First-principles data

La2Ag6Ga3 [P-62m, #189] / r2SCAN / unscreened plasma frequency: 3.55 eV / Fermi-surface rms average of vF: 4.96 ×10⁵ m/s / ρ0λ product: 20.1 ×10⁻¹⁶ Ω m² / ωp,min: 3.26 eV / largest intraband plasma frequency: 4.06 eV / resistivity scaling figure of merit ρλ for the best axis: 15.1 ×10⁻¹⁶ Ω m²
Gd2NBr3 [P-1, #2], for T = 300 K / r2SCAN+rVV10 / lattice thermal conductivity κL: 0.88 W m⁻¹ K⁻¹ / lattice thermal conductivity without isotope scattering: 0.88 W m⁻¹ K⁻¹ / κph with boundary scattering for 100 nm grains: 0.76 W m⁻¹ K⁻¹ / thermal diffusivity α (lattice only): 0.61 mm²/s / isochoric volumetric heat capacity: 1.44 MJ/(m³ K) / Cv-weighted anharmonic phonon linewidth as % of frequency: 3.5
PdAu2F8 [C2/m, #12] / r2SCAN+rVV10 / unsigned on-site spin magnetic moment (Au, w/ SOC): 0.30 Bohr magnetons
orthorhombic silicon diselenide, Si-site Re, on 1 of 16 sublattice sites / r2SCAN+D3(BJ) / calculated largest energy gap near the Fermi level: 0.576 eV / calculated energy separation between the highest filled and lowest empty states: 0.576 eV; vs experimental value: undoped SiSe2 (phase not stated): band gap 2.4 eV
Cu2HgSiSeTe3 [Cm, #8] / SevenNet-0 (machine-learned potential) / wavenumber of the lowest-lying optical phonon at the Brillouin zone centre (negative if imaginary): 31.90 cm-1
La5Rh4 [Pnma, #62] / r2SCAN / incompressibility: 70 GPa
RbBa2ReN4 [P2_1, #4] / r2SCAN / K/μ: 2.77 / longitudinal sound velocity: 3.55 km/s / vt: 1.75 km/s / average sound velocity: 1.97 km/s / Debye temp.: 213 K / minimum lattice thermal conductivity κ_min: 0.52 W m⁻¹ K⁻¹
Ge2O3 [R-3, #148] / HSE06 / calculated E_gap: 3.89 eV
AlGaN2(100) [wurtzite (11-20)] with a Nb4AlC3(0001) overlayer / r2SCAN+rVV10 (remark: this method failed a lab check: work of separation) / work of separation W_sep: 2.99 J m-2
Ca2Pt4Ga3Ge [P-4m2, #115] / r2SCAN / 4s orbital population per Ge atom (occupied states): 1.4 / Ge 4s-band center vs. EF (occupied states): -9.06 eV / 4p orbital population per Ge atom (occupied states): 2.9 / Ge 4p-band center vs. EF (occupied states): -3.90 eV
Ga2SeS5 [P1], (1-21) surface / r2SCAN+rVV10 / surface energy per unit area: 0.26 J m-2
BaCuFeF7 [Cc] / r2SCAN+U shifted to the HSE06 gap / zero-frequency electronic refractive index: 1.56 / electronic contribution to the dielectric constant: 2.43 / refractive index at 589 nm: 1.57 / optical anisotropy Δn in the long-wavelength limit: 0.025 / birefringence value (Δn) at λ = 589 nm: 0.027 / reciprocal dispersive power: 54